Calculated properties

With DFT (LDA), we obtain for AuZr₂ (I4/mmm, No. 139) a unit cell volume (Z = 2) of 120.4 Å³.
Calculations on Co3Pd (P-6m2) with SevenNet-0 (machine-learned potential) yield a unit cell volume of 49.27 Å³ and a number of formula units Z of 1.
Calculations on Ti₂PdNiSi₄ (Pm, No. 6) with DFT (r2SCAN) yield a unit cell volume of 109.0 Å³, a number of atoms in the cell of 8 and a volume per atom of 13.62 Å³.
With PBE+D3(BJ), we obtain for InGaSSe (R3m, No. 160) a unit cell volume (hexagonal axes) of 302.8 Å³, a number of formula units Z of 3 and a volume per atom of 25.23 Å³.
Calculations on Mo₄FeSe₈ (F-43m, No. 216) with DFT (PBEsol) yield a unit cell volume of 1032 Å³ and a number of atoms in the cell of 52.
Calculations on Sc₂TeS₂ (Fddd, No. 70) with DFT (r2SCAN) yield a unit cell volume (Z = 16) of 1956 Å³.
With PET-MAD-S 1.6 (machine-learned potential), we obtain for RbTaCl₆ (R-3m, No. 166) a volume of the conventional unit cell (hexagonal axes) of 700.8 Å³ and a number of atoms in the cell of 24.
With DFT (LDA), we obtain for TiIrGa (P6₃/mmc, No. 194) a volume of the unit cell of 85.04 Å³, a number of atoms in the cell of 6 and a volume per atom of 14.17 Å³.
With DFT (PBEsol), we obtain for CsInTe₂ (C2/c, No. 15) a volume of the conventional unit cell of 2703 Å³, a number of formula units Z of 16 and a volume per atom of 42.23 Å³.
With HISS+SOC, we obtain for Ba₂SrNAs (P4/mmm, No. 123) a cell volume V of 148.8 Å³ and a number of formula units Z of 1.
With DFT (r2SCAN), we obtain for Ti₂V₂Mo₅C₉ (P-6m2, No. 187) a unit cell volume of 178.2 Å³ and a number of formula units Z of 1.
Calculations on C40 VSi2 (P6222) with DFT (PBEsol) yield a volume of the unit cell (9 atoms) of 111.9 Å³ and a volume per atom of 12.44 Å³.
Calculations on manganese aluminum (Pm-3m, No. 221) with SevenNet-l3i5 (machine-learned potential) yield a unit cell volume (2 atoms) of 25.61 Å³.
Calculations on MnVO3 (R3c) with DFT (PBEsol) (remark: doubtful: two programs disagree under PBEsol) yield a volume of the unit cell (hexagonal axes, Z = 6) of 298.2 Å³.
With DFT (LDA), we obtain for antifluorite lithium selenide (Fm-3m, No. 225) a unit cell volume of 200.4 Å³ and a number of formula units Z of 4.
Calculations on Cu₂InSb (P4/mmm, No. 123) with DFT (PBE) yield a cell volume (Z = 1) of 75.43 Å³.